formula  space group  method  result
BaMnO2Se  Cmcm  r2SCAN  average QTAIM charge of Ba 1.56 e; average QTAIM charge of Mn 1.71 e; average QTAIM charge of O -1.17 e; average QTAIM charge of Se -0.93 e
Ba6Ag3N  P21/c  r2SCAN  average QTAIM charge of Ba 1.04 e; average QTAIM charge of Ag -1.46 e; average QTAIM charge of N -1.88 e
Ba4Cu11Te8S2  Pm  r2SCAN  average QTAIM charge of Ba 1.41 e; average QTAIM charge of Cu 0.20 e; average QTAIM charge of Te -0.67 e; average QTAIM charge of S -1.26 e
GeS4Se4V4  F-43m  r2SCAN  average QTAIM charge of Ge 1.14 e; average QTAIM charge of V 1.43 e; average QTAIM charge of Se -0.80 e; average QTAIM charge of S -0.91 e